Computed values

When cubic perovskite CsGeCl₃ is calculated with rev-vdW-DF2, the unit cell volume (5 atoms) is 148.4 Å³. We ran r2SCAN meta-GGA on TiHfGe (P4/nmm) and found that its volume of the unit cell (6 atoms) is 109.6 Å³. When Mg₅Zn₃O₈ (R3m) is calculated with rigid-ion Morse (force field), the unit-cell volume (hexagonal axes) is 448.6 Å³ and the number of formula units Z is 3. We ran r2SCAN meta-GGA on Ru₃Al₂Co₇ (P3m1) and found that its cell volume (Z = 1) is 144.5 Å³ and its volume per atom is 12.04 Å³. We ran rMS-RPBEl on ZrPd₂In (Fm3̄m) and found that its volume of the unit cell is 285.2 Å³, its number of formula units Z is 4 and its volume per atom is 17.82 Å³. When SrCaOTe (P6₃mc) is calculated with HSE06 hybrid DFT, the volume of the unit cell is 225.1 Å³ and the number of formula units Z is 2. When V2NiGaN (P4/mmm) is calculated with PET-OMat-S (machine-learned potential), the unit cell volume (5 atoms) is 58.68 Å³. We ran rev-vdW-DF2 on NaH₂S(SeH) (P2₁) and found that its unit cell volume (Z = 2) is 210.6 Å³. When Y₂Sc₂Ga₃N₇ (Imm2) is calculated with r2SCAN meta-GGA, the volume of the conventional unit cell is 324.3 Å³ and the number of atoms in the cell is 28. We ran DFT (PBE) on Sn₂HfRuO₆ (Fm3̄m) and found that its unit cell volume is 526.9 Å³ and its number of formula units Z is 4. When MoWRu₆Ge₈ (R3) is calculated with MACE-MPA-0 (machine-learned potential), the volume of the unit cell (hexagonal axes, 48 atoms) is 707.3 Å³ and the volume per atom is 14.73 Å³. When LaYPt₄Pb₄ (P4mm) is calculated with DFT (PBEsol), the unit cell volume (Z = 1) is 238.1 Å³ and the volume per atom is 23.81 Å³.